First-principles data

According to an optimally tuned hybrid (PBE-based, with a spin-orbit correction), Cd2ZrO4 (space group P4_322) has an excess of the minimum direct energy gap over E_g as predicted by the optimally tuned hybrid of 0.00 eV.